DFT results

[r2SCAN+D3(BJ)] monoclinic PdAgBr6 (C2/m, no. 12): shortest Pd nearest-neighbour distance = 2.492 Å, maximum distance from Pd to its first-shell neighbors = 2.510 Å